Compound, Space group, Functional, Cell volume [Å³], Number of formula units Z
stannite SnCdCu2S4, I-42m, SevenNet-0 (machine-learned potential), 348.2, 2